DFT results

Crystal & Space group & Functional & Remark & Total magnetic moment [μB/formula unit] \\
\hline
V2ClI5 & Amm2, orthorhombic & rev-vdW-DF2 & another spin order may be lower & 4.0 \\